DFT results

Compound, Space group, Method, Remark, Magnetic moment [μB/formula unit]
RbAgSc2Se4, Cmcm, r²SCAN+rVV10, -, 0.00
UFeSe3, Cmcm, r2SCAN, doubtful: it relaxed to a cell whose proportions differ from the given one's by over 8%; other calculations of this phase find no net moment, 6.00
Fe2VGa, Fm-3m, r2SCAN, -, 0.00
Mn2CoPdNi12, I4/mmm, PBEsol, another spin order may be lower, 15.26
NaAg2AuCl8, P2/m, r²SCAN+rVV10, -, 0.00
LiVMoCl6, Fdd2, PBE, -, 0.00
Cs2LuAuBr6, Fm-3m, HSE06, -, 0.00
Mn2IrPd, P4/mmm, r2SCAN, -, 0.00
InSbSi2Te6, R3, r²SCAN+rVV10, -, 0.00
NaCaFeH6, F-43m, r2SCAN, -, 0.00
Al2SiS2, R-3m, r²SCAN+D4, -, 0.00
Li2PdSi, F-43m, r2SCAN, -, 0.00
Y2CoPt3Si4, P-4m2, r²SCAN+rVV10, other calculations of this phase find no net moment, 1.02
HgCdTeSe, Pmm2, r²SCAN+rVV10, -, 0.00
kagome Fe3Sn2, R-3m, LDA, -, 5.28
NaGeBr3, R3c, r²SCAN+rVV10, -, 0.00
Mn3B4, Immm, BEEF-vdW, -, 2.23
Au2Al3Si5, P-3m1, r2SCAN, -, 0.00
MgBe3Se4, I-42m, r2SCAN, -, 0.00
PS2, P-3m1, rev-vdW-DF2, -, 0.00
BaIrPdO6, P312, HSE06, other calculations of this phase find no net moment, 3.00
CsFeTiO4, Imm2, r2SCAN, -, 0.00
thortveitite-type Mn2V2O7, -, r²SCAN+U, -, 10.00
TlCdO2F, R-3m, rev-vdW-DF2, -, 0.00